DFT results

Task: estimate the r2SCAN meta-GGA result for a Te-for-Cl substitution (Te(Cl)) in K2OsO2Cl4 (I4/mmm, tetragonal) (substituted fraction x = 1/16).
Answer: total magnetization of the cell 1 μB and highest spin magnetic moment among all atomic sites 0.394 μB

Q: What does DFT (PBEsol) give for Ru substituting for Ni in L12 Ni3Fe (Pm-3m) (1 in 24) (remark: doubtful)?
A: The total magnetization of the cell is 37.02 μB.

Task: estimate the r2SCAN meta-GGA result for the neutral O vacancy (V(O)) (next to 1 Mn and 2 Sc) in Sc2MnTeO8 (Cmmm, orthorhombic) (24 atoms/cell).
Answer: total magnetization of the cell 8 μB and highest spin magnetic moment among all atomic sites 3.418 μB

Q: What does DFT (PBEsol) give for a Se-for-I substitution (Se(I)) (next to 3 K, 2 Na and 1 Tl) in K2NaTlI4 (P2/m, monoclinic) (substituted fraction x = 1/16)?
A: The total magnetization of the cell is 1 μB and the highest spin magnetic moment among all atomic sites is 0.309 μB.

Q: What does r2SCAN+rVV10 give for a P-for-S substitution (P(S)) in HfSn3S2Se6 (P2/m, monoclinic) (substituted fraction x = 1/4)?
A: The total magnetization of the cell is 0.926 μB and the highest spin magnetic moment among all atomic sites is 0.431 μB.

Q: What does r2SCAN+rVV10 give for a Bi-for-W substitution (Bi(W)) (site 1 of 4) in W2Se3Te (Pmm2, orthorhombic) (substituted fraction x = 1/8)?
A: The total magnetization of the cell is 1 μB and the highest spin magnetic moment among all atomic sites is 0.236 μB.

Q: What does PBEsol+SOC give for a C-for-N substitution (C(N)) (6-fold site) in Ba2VN3 (Cmcm, orthorhombic) (substituted fraction x = 1/18)?
A: The total magnetization of the cell is 0.999 μB, the highest spin magnetic moment among all atomic sites is 0.229 μB and the maximum on-site orbital magnetic moment (absolute value) is 0.000 μB.

Task: estimate the r2SCAN meta-GGA result for V substituting for La in hexagonal La2O3 (P-3m1) (1 in 18).
Answer: total magnetization of the cell 2 μB and highest spin magnetic moment among all atomic sites 1.445 μB

Q: What does DFT (PBEsol) give for a neutral In-on-P antisite defect (In(P)) (next to 1 Al and 3 In) in InAl3P3As (R3m, rhombohedral) (32 atoms/cell) (remark: doubtful)?
A: The total magnetization of the cell is 0.183 μB and the highest spin magnetic moment among all atomic sites is 0.019 μB.

Task: estimate the r2SCAN+D3(BJ)-ATM result for S substituting for Cl (site 2 of 2) in Ag4Cl3Br (I-42m) (1 in 12) (remark: doubtful).
Answer: total magnetization of the cell 0.333 μB and highest spin magnetic moment among all atomic sites 0.099 μB

Q: What does r2SCAN meta-GGA give for the neutral F vacancy (Vac(F)) (next to 2 V) in Rb2VF4 (I4/mmm, tetragonal) (28 atoms/cell)?
A: The total magnetization of the cell is 1 μB and the highest spin magnetic moment among all atomic sites is 2.512 μB.

Q: What does DFT-LDA give for a neutral Al vacancy (site 1 of 5) in Al5As2Sb3 (R3m) (40-atom cell) (remark: doubtful: the moment doesn't fit the electron count, so bands are partly filled on this k-mesh)?
A: The total magnetization of the cell is 0.770 μB and the highest spin magnetic moment among all atomic sites is 0.362 μB.